DFT results

HSE run on La2WO6 (Pmn21, no. 31) finished: theoretical VBM–CBM gap = 4.36 eV
r²SCAN run on LuScO3 (P63cm, no. 185) (remark: without LO-TO splitting) finished: highest-frequency Γ mode without LO–TO splitting = 712 cm⁻¹
GGA-PBEsol run on rock-salt GaN (Fm-3m, no. 225), biaxial ε_∥ = -1%, (111) plane finished: lowest zone-centre optic mode frequency (negative when imaginary) = 260.0 cm⁻¹
r2SCAN+rVV10 run on NaCl-type YBi finished: PDOS(E_F) of yttrium 4d orbitals per eV per atom of Y = 0.14, PDOS(E_F) of bismuth 6s orbitals per eV per atom of Bi = 0.00, PDOS(E_F) of bismuth 6p orbitals per eV per atom of Bi = 0.079
r²SCAN run on Ba2CuGa4Ge3 (P-4m2, no. 115) finished: nearest-neighbour bond length d(Cu–Ga) = 2.61 Å, nearest-neighbour bond length d(Ga–Ge) = 2.61 Å, nearest-neighbour bond length d(Ba–Cu) = 3.43 Å
HSE run on Ge5F12 (P21/c, no. 14) finished: electronic part of the relative permittivity (ε_el) = 2.69, refractive index n = 1.64, optical anisotropy Δn = 0.026, R (below E_g) = 0.059, electronic polarizability = 20.8 Å³ per formula unit
r2SCAN+U run on CeInSn2Br8 (P2/m, no. 10) finished: E_above_hull = 55 meV/atom, density = 4.18 g/cm^3
r²SCAN run on (213)-oriented Fe4CoB2P surface (I4/mcm, no. 140) finished: surface energy per unit area = 2.08 J m-2